DFT results

When CoCr2Se3S (Cm) is calculated with r2SCAN meta-GGA, the hole effective mass along the b axis is 0.62 m_0, the hole eff. mass (4° from ab-plane normal) is 0.85 m_0 and the m_h at 4° to [100] is 1.8 m_0.

We ran r²SCAN+rVV10 on ZnInAsTe (R3m) and found that its basal-plane hole effective mass is 0.48 m_0 and its hole effective mass along the c axis is 0.47 m_0.

When C₁₂H₁₁ClN₄O (No. 2) is calculated with r²SCAN+rVV10, the hole mass 19° off the (010) normal is 4.2 m_0 and the m_h at 20° to [100] is 15 m_0.

We ran r²SCAN+U+rVV10 on Rb₂NaTiCl₆ (No. 71) and found that its hole effective mass along the c axis is 3.0 m_0, its hole effective mass along a is 4.1 m_0 and its hole effective mass along the b axis is 6.6 m_0.

We ran r2SCAN meta-GGA on Na2ZrS3 (C2/m) and found that its hole effective mass along a is 0.67 m_0, its hole effective mass along the b axis is 0.83 m_0 and its hole effective mass perpendicular to the ab plane is 4.7 m_0.

We ran r²SCAN+U on InCrAsO₆ (No. 102) and found that its basal-plane hole effective mass is 2.4 m_0 and its hole effective mass along the c axis is 3.8 m_0.

We ran r2SCAN meta-GGA on Li₂MnHfS₄ (No. 10) and found that its hole effective mass along the b axis is 0.60 m_0, its hole effective mass along [101] is 0.79 m_0 and its hole effective mass along [10−1] is 6.8 m_0.

When LiAgPdCl₆ (No. 102) is calculated with r2SCAN meta-GGA, the basal-plane hole effective mass is 2.4 m_0 and the hole effective mass along the c axis is 8.1 m_0.

When CsZn₂Br₅ (No. 11) is calculated with r²SCAN+rVV10, the effective mass of holes at 8° to the c-axis is 1.2 m_0, the m_h* (8° from a*) is 4.1 m_0 and the hole effective mass along the b axis is 10 m_0.

When Ag₃Ga₂AlSe₆ (No. 82) is calculated with r2SCAN meta-GGA, the basal-plane hole effective mass is 1.1 m_0 and the hole effective mass along the c axis is 0.50 m_0.

When Ca₂ThNpN₄ (No. 10) is calculated with r2SCAN meta-GGA, the hole effective mass along the c axis is 0.48 m_0 and the hole effective mass along the b axis is 0.63 m_0.

We ran r2SCAN meta-GGA on LiSr2SiO4F (P21/m) and found that its hole effective mass along the b axis is 1.1 m_0, its hole effective mass along [101] is 3.1 m_0 and its hole effective mass along a direction 3° from [10−1] is 44 m_0.

We ran r²SCAN+rVV10 on C₈H₂₀F₆N₄O₆PRh₂ (No. 2) and found that its hole mass 15° off the (010) normal is 11 m_0 and its m_h at 15° to [100] is 15 m_0.

We ran r²SCAN+rVV10 on RbDy₂Cl₇ (No. 62) and found that its hole effective mass along the b axis is 1.3 m_0, its hole effective mass along the c axis is 20 m_0 and its hole effective mass along a is 45 m_0.

When C₁₄H₁₂CdN₈S₂ (No. 15) is calculated with r²SCAN+rVV10, the hole eff. mass (2° from ab-plane normal) is 6.8 m_0, the hole effective mass along the b axis is 15 m_0 and the m_h at 2° to [100] is 26 m_0.

When SrHg(SeO3)2 (R-3) is calculated with r2SCAN meta-GGA, the basal-plane hole effective mass is 4.6 m_0 and the hole effective mass along the c axis is 1.1 m_0.